Computed values

- triclinic RuMo2Se4 (100) (P-1): the study of adsorption in HSE06+D4 (starting from r²SCAN+rVV10's structures) ΔE_ads(CO) at the HSE06-D4 level -1.50 eV
- monoclinic InNbO4 (11-1) (P2/c), slab: large: the study of adsorption in HSE06+D4 (starting from r²SCAN+rVV10's structures) ΔE_ads(CO) at the HSE06-D4 level -0.61 eV
- orthorhombic HfTaGaB3 (010) (Cmcm): the study of adsorption in HSE06+D4 (starting from r²SCAN's structures) ΔE_ads(CO) at the HSE06-D4 level -0.63 eV